compound  space group  system  theory  remark  result
Cr₂DyNdO₈  No. 22  -  r2SCAN+U shifted to the HSE06 gap  4f levels left out  calculated absorption threshold measured from the band-gap energy 0.24 eV; direct absorption onset at α = 10 μm⁻¹ 2.40 eV; α_dir(589 nm) 0.00 per μm; η_max of an ideal 0.5 μm thick solar cell (direct transitions only) 10.2 %
NiTa₄As  No. 97  -  r2SCAN  -  second-order elastic constant C11 390 GPa; second-order elastic constant C12 163 GPa; second-order elastic constant C13 144 GPa; second-order elastic constant C33 401 GPa; second-order elastic constant C44 144 GPa; second-order elastic constant C66 134 GPa
K₂BiCO₇P  No. 11  -  r2SCAN  -  average atomic basin volume of potassium from Bader analysis 19.7 Å^3; average atomic basin volume of bismuth from Bader analysis 19.9 Å^3; average atomic basin volume of carbon from Bader analysis 3.5 Å^3; average atomic basin volume of phosphorus from Bader analysis 2.9 Å^3; average atomic basin volume of oxygen from Bader analysis 17.0 Å^3
GaBaSi₅  No. 62  -  r2SCAN  -  ΔH_f -0.20 eV atom⁻¹
EuInBr3  Cmcm  -  r2SCAN+rVV10  -  average volume per atom 33.8 Å^3/atom
MoBe₄O₇  No. 186  -  HSE06  -  calculated min. direct gap 3.23 eV
zinc nitrate (Zn(NO₃)₂)  No. 148  -  r2SCAN  -  Pugh's ductility index (B/G) 2.47; speed of longitudinal sound waves 4.72 km s⁻¹; transverse sound velocity 2.42 km s⁻¹; v_m 2.71 km s⁻¹; Debye characteristic temperature 360 K; κ_L,min 1.1 W/m-K
URa₄N₄  No. 12  -  r2SCAN+rVV10  -  magnetization M 0.04 Bohr magnetons per atom
Zn₄Ni (110)  No. 87  top layer Zn, then Zn and Ni  r2SCAN  -  mean of the two principal surface stresses (tension positive) 0.1 N/m
Cu₂TlS₂  No. 139  -  r2SCAN  -  unscreened Drude ħω_p 2.89 eV; minimum unscreened ħω_p over polarizations 1.83 eV; lowest bulk plasmon energy 1.30 eV; extent of the optically clear region above the plasmon energy 0.59 eV; percentage of solar radiation absorbed by an opaque slab 65 %; luminous transmittance of a 10 nm thick film 52 %
Al₃Fe₃Ge₄  No. 229  double counting: fixed, bands: pbesol, kelvin: 600  PBEsol+DMFT at 600 K with a fixed double counting  -  share of the density of states projected onto magnetic ions at the poorer gap edge in dynamical mean-field theory (0 if there is no gap or a wide band sets it) 0.00 %
In₃NiSr₃Ge₂  No. 189  -  r2SCAN  -  absolute value of eQV_zz/h at the nickel nucleus 13.6 MHz; highest-frequency Ni NQR line 6.79 MHz; zz component of the In electric-field-gradient tensor in its principal axis system -10.0 ×10²¹ V/m²; η_Q(In) 0.12; absolute value of eQV_zz/h at the indium nucleus 187 MHz; highest-frequency In NQR line 31.2 MHz
ordered Hf₀.₅Zr₀.₅O₂  No. 7  Ga_Hf-v_O pair, compositionally ordered alloy  HSE06  -  charge-state transition level (2−/3−) referenced to the VBM 5.16 eV; charge-state transition level (2−/3−) under the CBM 0.42 eV
MgMn3Cl8  R-3m  -  r2SCAN+U+rVV10  -  n-type DOS effective mass 5.2 m_e; effective density of states in the conduction band at 300 K 3e+20 per cm³; CB1–CB2 separation within the CBM spin channel 0.01 eV; effective hole mass 4.0 m_e; hole DOS mass m_dh 7.8 m_e; valence band effective density of states N_v at 300 K 5.4e+20 per cm³
B₂PSb (112̄0)  No. 160  8.6 Å slab  LAK  -  surface electron affinity χ 4.58 eV
AlCl2F  Immm  -  r2SCAN+rVV10  -  effective electron mass in the a direction 0.54 m_e; electron effective mass along b 0.92 m_e; conduction-band effective mass along c 1.1 m_e